DFT results

Crystal, Symmetry, Case, Method, Result
MnO7P2Zn, C2, -, SevenNet-l3i5 (machine-learned potential), lowest zone-center optical phonon frequency (negative if imaginary) 91.16 cm⁻¹
CuInSiS4, I-4, -1% biaxial strain in the (001) plane, DFT-PBEsol, lowest zone-center optical phonon frequency (negative if imaginary) 84.15 cm⁻¹; mean clamped-ion dielectric constant 7.221; n_∞ (orientational average) 2.687
BiCl6CsMn, P312, -, PET-OMat-S (machine-learned potential), lowest zone-center optical phonon frequency (negative if imaginary) 35.75 cm⁻¹
AlPd2, I4/mmm, -, DFT-r2SCAN, lowest zone-center optical phonon frequency (negative if imaginary) 116.7 cm⁻¹
barium zincate (BaZnO2), P3121, -2.4% uniaxial strain along [0001], DFT-r2SCAN, lowest zone-center optical phonon frequency (negative if imaginary) 79.00 cm⁻¹; mean clamped-ion dielectric constant 3.874; n_∞ (orientational average) 1.968; birefringence Δn (n_e − n_o) 0.006
Ga2PoSe4, I4/m, -, DFT-PBEsol, lowest zone-center optical phonon frequency (negative if imaginary) 79.29 cm⁻¹; mean clamped-ion dielectric constant 10.49; n_∞ (orientational average) 3.240
O7Sb2Zn2, C2/c, -, SevenNet-0 (machine-learned potential), lowest zone-center optical phonon frequency (negative if imaginary) 31.93 cm⁻¹
Mg2Ta2O7, C2/m, -, HSEsol, lowest zone-center optical phonon frequency (negative if imaginary) 25.14 cm⁻¹
F6LiRu, P312, -, DFT-HSE06, lowest zone-center optical phonon frequency (negative if imaginary) 119.7 cm⁻¹
ordered W1.5Mo1.5Pt, P-4m2, -, DFT-HSE06, lowest zone-center optical phonon frequency (negative if imaginary) 103.8 cm⁻¹
LaMg2Zn2, I4/mmm, "-3% biaxial strain in the (110) plane, other dimensions held", DFT-HSE06, lowest zone-center optical phonon frequency (negative if imaginary) 100.6 cm⁻¹
PbTi3, Pm-3m, -, DFT-PBEsol, lowest zone-center optical phonon frequency (negative if imaginary) 133.6 cm⁻¹; extinction coefficient k at 193 nm 2.634